According to PBEsol, quasi-harmonic to first order, at constant pressure, with the electrons' part, if any, Ba4Sb3 (space group I-43d) has an isobaric heat capacity C_p at room temperature (PBEsol) of 180.6 J/(mol K).
At the r2SCAN, harmonic level, YScO3 (space group Pnma) shows a ratio of upper to lower edge energy of the lowest-energy phonon gap with the r2SCAN meta-GGA (taken as 1 if gapless) of 1.05, a zero-point energy (ZPE) calculated with r2SCAN of 63.2 meV/atom and a phonon entropy at 298 K calculated with r2SCAN of 95.5 J/(mol K).
According to PBEsol, quasi-harmonic to first order, at constant pressure, LiSrBi (space group #129) has an isobaric heat capacity C_p at room temperature (PBEsol) of 72.0 J/(mol K).
According to PET-OMat, harmonic, at constant volume, on a structure that the potential relaxed and DFT didn't, InTaS3I (space group #36) has a harmonic vibrational heat capacity at T = 298 K using a machine-learning force field (MLFF) of 138.0 J/(mol K).